DFT results

thulium palladium germanide TmPdGe [Imm2] by PBE => unit cell volume 688.7 Å³, number of atoms in the cell 36
copper sulfide Cu2S [Cmcm] by PBE => volume of the unit cell (Z = 4) 202.3 Å³
TiMoN2 [P3m1] by PBEsol => unit-cell volume 46.67 Å³, number of formula units Z 1, volume per atom 11.67 Å³
HfTiN2S [I4mm] by HISS+SOC => unit cell volume (Z = 2) 180.1 Å³
chromium nickel molybdenum boride CrNi3Mo4B4 [Aem2] by PBEsol => volume of the unit cell 498.3 Å³, number of atoms in the cell 48, volume per atom 10.38 Å³
ZnIn3As3Se [R3m] by r²SCAN+rVV10 => conventional cell volume (hexagonal axes) 642.2 Å³, number of formula units Z 3
intermetallic Pt7Ni [I4/mmm] by SevenNet-l3i5 (machine-learned potential) (remark: not the ground state) => volume of the conventional unit cell (Z = 2) 244.1 Å³, volume per atom 15.26 Å³
intermetallic RuPd [Pm-3m] by PBE => cell volume V (2 atoms) 29.47 Å³
intermetallic RbK2Bi [P-6m2] by r²SCAN+D4 => unit-cell volume 374.8 Å³, number of formula units Z 2, volume per atom 46.84 Å³
intermetallic TiPtGa [P6_3/mmc] by PBEsol => volume of the conventional unit cell 89.57 Å³, number of formula units Z 2
thallium chromium tin selenide TlCrSn2Se6 [P-31m] by r²SCAN+rVV10 => cell volume V (10 atoms) 299.5 Å³
AgAlSi2P4 [Pmn21] by HSE06+D3 => unit-cell volume (16 atoms) 302.7 Å³
CrPt5As [P4/mmm] by PBEsol => volume of the unit cell (7 atoms) 108.1 Å³
Ba2CuTeO6 [C2/m] by PBEsol => volume of the conventional unit cell (Z = 4) 562.4 Å³, volume per atom 14.06 Å³
Pd2Si [P-62m] by PBEsol => unit-cell volume 125.2 Å³, number of atoms in the cell 9
barium sulfide BaS [P6_3/mmc] by r2SCAN => unit cell volume (Z = 2) 133.1 Å³, volume per atom 33.28 Å³